Calculated properties

r2SCAN predicts that ordered V₃Sn₀.₇₅Si₀.₂₅ (Pmmm) has an atomic volume of 14.7 Å^3/atom.
rVV10 gives NbTe₂Br₂ (P1̄) (in the unit cell of NbSe₂Br₂) a lowest zone-centre optic mode frequency (negative when imaginary) of 64.58 cm^-1.
r2SCAN+rVV10 gives NaHg₂Br (Cmcm) a formation energy from the elements of -0.81 eV per atom.
r2SCAN+rVV10 gives ZrS(001) on NaLuS₂(101̄4) a closest atomic contact across the interface of 2.88 Å and an interface dipole potential of 0.127 eV.
r2SCAN gives Ce5Mg41 (I4/m) a number of interstitial electrons per formula unit of 2.95.
LDA predicts that Bi incorporated on the Sn sublattice (BiSn) (site 5 of 5) in Sn₅Ge₃Si₄ (Pm) (on 1 of 10 sublattice sites) has an electronic DOS in a window of about ±0.4 eV centered on the Fermi energy of 0.185 states/eV per atom.
r2SCAN+rVV10 gives Pbca ZnSb(010) on Pbam PbZrO3(100) a work of separation of 0.45 J m-2, a closest atomic contact across the interface of 1.92 Å and an interface dipole potential of 0.30 eV.
PBEsol predicts that AgCuGa₂S₂Te₂ (C2) has a v_t (polycrystal) of 2.041 km s⁻¹ and a Debye temperature derived from elastic moduli of 237.7 K.
r2SCAN gives Sr3Mg2Sn4 (C2/m) an intensity reflection coefficient at 450 nm of 53 %, an intensity reflection coefficient at 550 nm of 51 %, an intensity reflection coefficient at 633 nm of 50 % and an intensity reflection coefficient at 650 nm of 49 %.
r2SCAN+SOC gives epsilon-Hf₃N₂ a theoretical bandgap of 0.00 eV.
r2SCAN+U predicts that MnPdO4 (P21/c) has an atomic volume of 9.8 Å^3/atom.
LDA predicts that Bi2ZnB2O7 (Pba2) (remark: of the electrons alone, at long wavelengths) has a refractive index (RI) of 2.17 and an optical birefringence of 0.0672.
r2SCAN and r2SCAN+rVV10 gives SmSI (R3̄m) a static ε_r of 9.0.
PET-OMat-S (machine-learned potential) gives HfMoGe₄ (C2/m) (in the unit cell of NbMoGe₄) a lowest zone-centre optic mode frequency (negative when imaginary) of 125.7 cm^-1.
DD-RSH-CAM predicts that Sn₂H₂Cl₄ (P2₁/c) (under 1 GPa) has a theoretical E_g^dir of 5.526 eV.
r2SCAN+rVV10 predicts that the 119Sn Mössbauer parameters of AuSn₄Te₅ (I4/mmm) has an average isomer shift relative to CaSnO₃ or SnO₂ of 3.30 mm/s.